Simulation summary

r2SCAN+rVV10 shifted to the HSE06 gap gives K3Bi2NpS6 [C2/m, no. 12] a calculated E_onset − Eg of 0.52 eV, a direct absorption edge (α = 10 μm⁻¹) of 3.73 eV, a linear absorption coefficient (direct transitions, 589 nm) of 0.00 per μm and an ideal solar cell efficiency η (thickness L = 0.5 μm, direct absorption) of 9.5 %.

r2SCAN+U shifted to the HSE06 gap predicts that CsUBr6 [R-3m, no. 166] has a calculated E_onset − Eg of 0.22 eV, a direct absorption edge (α = 10 μm⁻¹) of 3.08 eV, a linear absorption coefficient (direct transitions, 589 nm) of 0.00 per μm and an ideal solar cell efficiency η (thickness L = 0.5 μm, direct absorption) of 6.9 %.

r2SCAN+rVV10 shifted to the HSE06 gap gives K2Cr2AsSe6 [C2/m, no. 12] a calculated E_onset − Eg of 0.49 eV, a direct absorption edge (α = 10 μm⁻¹) of 2.10 eV, a linear absorption coefficient (direct transitions, 589 nm) of 10 per μm and an ideal solar cell efficiency η (thickness L = 0.5 μm, direct absorption) of 12.5 %.

r2SCAN+rVV10 shifted to the HSE06 gap predicts that YbInBr3 [Cmcm, no. 63] has a calculated E_onset − Eg of 0.04 eV, a direct absorption edge (α = 10 μm⁻¹) of 2.67 eV, a linear absorption coefficient (direct transitions, 589 nm) of 0.00 per μm and an ideal solar cell efficiency η (thickness L = 0.5 μm, direct absorption) of 13.8 %.

r2SCAN shifted to the HSE06 gap+SOC predicts that Na2YScTe4 [P2/m] has a calculated E_onset − Eg of 0.67 eV, a direct absorption edge (α = 10 μm⁻¹) of 2.38 eV, a linear absorption coefficient (direct transitions, 589 nm) of 3.2 per μm and an ideal solar cell efficiency η (thickness L = 0.5 μm, direct absorption) of 16.7 %.

r2SCAN+rVV10 shifted to the HSE06 gap predicts that Ag6BrCl5 [P3m1, no. 156] has a calculated E_onset − Eg of 0.10 eV, a direct absorption edge (α = 10 μm⁻¹) of 4.53 eV, a linear absorption coefficient (direct transitions, 589 nm) of 0.00 per μm and an ideal solar cell efficiency η (thickness L = 0.5 μm, direct absorption) of 11.1 %.

r2SCAN+rVV10 shifted to the HSE06 gap gives Fr2AuBr7 [I4/mmm] a calculated E_onset − Eg of 0.09 eV, a direct absorption edge (α = 10 μm⁻¹) of 2.11 eV, a linear absorption coefficient (direct transitions, 589 nm) of 9.6 per μm and an ideal solar cell efficiency η (thickness L = 0.5 μm, direct absorption) of 20.9 %.

r2SCAN+rVV10 shifted to the HSE06 gap predicts that Cd(SH)I [Pmn21, no. 31] has a calculated E_onset − Eg of 0.34 eV, a direct absorption edge (α = 10 μm⁻¹) of 3.61 eV, a linear absorption coefficient (direct transitions, 589 nm) of 0.00 per μm and an ideal solar cell efficiency η (thickness L = 0.5 μm, direct absorption) of 8.5 %.

r2SCAN+U shifted to the HSE06 gap predicts that Ca2ScCrO6 [P21/c, no. 14] has a calculated E_onset − Eg of 0.13 eV, a direct absorption edge (α = 10 μm⁻¹) of 2.04 eV, a linear absorption coefficient (direct transitions, 589 nm) of 13 per μm and an ideal solar cell efficiency η (thickness L = 0.5 μm, direct absorption) of 24.6 %.

r2SCAN+rVV10 shifted to the HSE06 gap gives Ba2LaGaTe5 [Cmc21, no. 36] a calculated E_onset − Eg of 0.16 eV, a direct absorption edge (α = 10 μm⁻¹) of 2.76 eV, a linear absorption coefficient (direct transitions, 589 nm) of 4.5 per μm and an ideal solar cell efficiency η (thickness L = 0.5 μm, direct absorption) of 26.8 %.

r2SCAN+rVV10 shifted to the HSE06 gap gives RbCrP2Se5S2 [C2] a calculated E_onset − Eg of 0.00 eV, a direct absorption edge (α = 10 μm⁻¹) of 2.94 eV, a linear absorption coefficient (direct transitions, 589 nm) of 0.00 per μm and an ideal solar cell efficiency η (thickness L = 0.5 μm, direct absorption) of 8.7 %.

r2SCAN+U shifted to the HSE06 gap gives Fe6OF11 [Amm2] a calculated E_onset − Eg of 1.41 eV, a direct absorption edge (α = 10 μm⁻¹) of 3.50 eV, a linear absorption coefficient (direct transitions, 589 nm) of 0.040 per μm and an ideal solar cell efficiency η (thickness L = 0.5 μm, direct absorption) of 6.7 %.

r2SCAN shifted to the HSE06 gap predicts that NaCuO2 [C2/m, no. 12] has a calculated E_onset − Eg of 0.43 eV, a direct absorption edge (α = 10 μm⁻¹) of 3.88 eV, a linear absorption coefficient (direct transitions, 589 nm) of 0.00 per μm and an ideal solar cell efficiency η (thickness L = 0.5 μm, direct absorption) of 4.2 %.

r2SCAN+rVV10 shifted to the HSE06 gap predicts that ordered Hg0.5Cd0.5Te [P-4m2, no. 115] has a calculated E_onset − Eg of 0.04 eV, a direct absorption edge (α = 10 μm⁻¹) of 2.10 eV, a linear absorption coefficient (direct transitions, 589 nm) of 10 per μm and an ideal solar cell efficiency η (thickness L = 0.5 μm, direct absorption) of 22.9 %.

r2SCAN+U shifted to the HSE06 gap gives Mn3OF5 [P1, no. 1] a calculated E_onset − Eg of 0.06 eV, a direct absorption edge (α = 10 μm⁻¹) of 1.97 eV and an ideal solar cell efficiency η (thickness L = 0.5 μm, direct absorption) of 26.4 %.

r2SCAN+rVV10 shifted to the HSE06 gap gives LaTeBr [Pnma, no. 62] a calculated E_onset − Eg of 0.90 eV, a direct absorption edge (α = 10 μm⁻¹) of 2.68 eV, a linear absorption coefficient (direct transitions, 589 nm) of 0.60 per μm and an ideal solar cell efficiency η (thickness L = 0.5 μm, direct absorption) of 12.6 %.

r2SCAN shifted to the HSE06 gap predicts that Sm5Nb2O12 [C2/m, no. 12] (remark: 4f levels left out) has a calculated E_onset − Eg of 0.01 eV, a direct absorption edge (α = 10 μm⁻¹) of 1.81 eV, a linear absorption coefficient (direct transitions, 589 nm) of 0.50 per μm and an ideal solar cell efficiency η (thickness L = 0.5 μm, direct absorption) of 12.2 %.

r2SCAN shifted to the HSE06 gap gives YPaN2Te [I4mm, no. 107] a calculated E_onset − Eg of 0.29 eV, a direct absorption edge (α = 10 μm⁻¹) of 2.50 eV, a linear absorption coefficient (direct transitions, 589 nm) of 0.00 per μm and an ideal solar cell efficiency η (thickness L = 0.5 μm, direct absorption) of 15.5 %.

r2SCAN shifted to the HSE06 gap gives Ba2AmZrO6 [P4/mmm, no. 123] a calculated E_onset − Eg of 0.83 eV, a direct absorption edge (α = 10 μm⁻¹) of 4.53 eV, a linear absorption coefficient (direct transitions, 589 nm) of 0.00 per μm and an ideal solar cell efficiency η (thickness L = 0.5 μm, direct absorption) of 1.9 %.

r2SCAN+rVV10 shifted to the HSE06 gap gives La6MgGe2Se14 [P3, no. 143] a calculated E_onset − Eg of 0.50 eV, a direct absorption edge (α = 10 μm⁻¹) of 2.94 eV, a linear absorption coefficient (direct transitions, 589 nm) of 0.00 per μm and an ideal solar cell efficiency η (thickness L = 0.5 μm, direct absorption) of 7.6 %.

r2SCAN+rVV10 shifted to the HSE06 gap gives Rb3HgGe2Br9 [P-3m1, no. 164] a calculated E_onset − Eg of 0.31 eV, a direct absorption edge (α = 10 μm⁻¹) of 1.57 eV, a linear absorption coefficient (direct transitions, 589 nm) of 28 per μm and an ideal solar cell efficiency η (thickness L = 0.5 μm, direct absorption) of 23.5 %.

r2SCAN+rVV10 shifted to the HSE06 gap predicts that NaGe3SbTe5 [R3m, no. 160] has a calculated E_onset − Eg of 0.11 eV, a direct absorption edge (α = 10 μm⁻¹) of 1.28 eV, a linear absorption coefficient (direct transitions, 589 nm) of 98 per μm and an ideal solar cell efficiency η (thickness L = 0.5 μm, direct absorption) of 29.3 %.

r2SCAN+U shifted to the HSE06 gap predicts that Fe9Al15O32 [C2, no. 5] has a calculated E_onset − Eg of 1.37 eV, a direct absorption edge (α = 10 μm⁻¹) of 5.70 eV, a linear absorption coefficient (direct transitions, 589 nm) of 0.060 per μm and an ideal solar cell efficiency η (thickness L = 0.5 μm, direct absorption) of 4.4 %.

r2SCAN+U shifted to the HSE06 gap gives AgNi2IO6 [R3, no. 146] a calculated E_onset − Eg of 0.50 eV, a direct absorption edge (α = 10 μm⁻¹) of 3.10 eV, a linear absorption coefficient (direct transitions, 589 nm) of 0.20 per μm and an ideal solar cell efficiency η (thickness L = 0.5 μm, direct absorption) of 12.6 %.

r2SCAN shifted to the HSE06 gap gives LiSr2NH2 [Pnma, no. 62] a calculated E_onset − Eg of 0.19 eV, a direct absorption edge (α = 10 μm⁻¹) of 2.80 eV, a linear absorption coefficient (direct transitions, 589 nm) of 0.00 per μm and an ideal solar cell efficiency η (thickness L = 0.5 μm, direct absorption) of 10.7 %.

r2SCAN shifted to the HSE06 gap gives RhPS [Pca21, no. 29] a calculated E_onset − Eg of 0.33 eV, a direct absorption edge (α = 10 μm⁻¹) of 2.66 eV, a linear absorption coefficient (direct transitions, 589 nm) of 0.00 per μm and an ideal solar cell efficiency η (thickness L = 0.5 μm, direct absorption) of 10.1 %.

r2SCAN shifted to the HSE06 gap gives Ca3Cu2Zn2P4 [P-3m1, no. 164] a calculated E_onset − Eg of 1.65 eV, a direct absorption edge (α = 10 μm⁻¹) of 2.63 eV, a linear absorption coefficient (direct transitions, 589 nm) of 0.55 per μm and an ideal solar cell efficiency η (thickness L = 0.5 μm, direct absorption) of 4.1 %.

r2SCAN shifted to the HSE06 gap predicts that ordered In0.25Ga0.75N [Cm, no. 8] has a calculated E_onset − Eg of 0.09 eV, a direct absorption edge (α = 10 μm⁻¹) of 3.39 eV, a linear absorption coefficient (direct transitions, 589 nm) of 0.00 per μm and an ideal solar cell efficiency η (thickness L = 0.5 μm, direct absorption) of 16.8 %.

r2SCAN+rVV10 shifted to the HSE06 gap predicts that C18H17Cl2NO5 [P1, no. 1] has a calculated E_onset − Eg of 1.05 eV, a direct absorption edge (α = 10 μm⁻¹) of 3.90 eV, a linear absorption coefficient (direct transitions, 589 nm) of 0.00 per μm and an ideal solar cell efficiency η (thickness L = 0.5 μm, direct absorption) of 1.9 %.

r2SCAN+rVV10 shifted to the HSE06 gap predicts that ReH2Br6 [P21/c, no. 14] has a calculated E_onset − Eg of 0.06 eV, a direct absorption edge (α = 10 μm⁻¹) of 2.56 eV, a linear absorption coefficient (direct transitions, 589 nm) of 0.00 per μm and an ideal solar cell efficiency η (thickness L = 0.5 μm, direct absorption) of 12.6 %.

r2SCAN shifted to the HSE06 gap predicts that LaAuOTe [P4/nmm] has a calculated E_onset − Eg of 0.08 eV, a direct absorption edge (α = 10 μm⁻¹) of 2.46 eV, a linear absorption coefficient (direct transitions, 589 nm) of 3.0 per μm and an ideal solar cell efficiency η (thickness L = 0.5 μm, direct absorption) of 26.4 %.

r2SCAN+rVV10 shifted to the HSE06 gap predicts that RbAgAuCl6 [P1, no. 1] has a calculated E_onset − Eg of 0.11 eV, a direct absorption edge (α = 10 μm⁻¹) of 1.66 eV, a linear absorption coefficient (direct transitions, 589 nm) of 1.1 per μm and an ideal solar cell efficiency η (thickness L = 0.5 μm, direct absorption) of 17.1 %.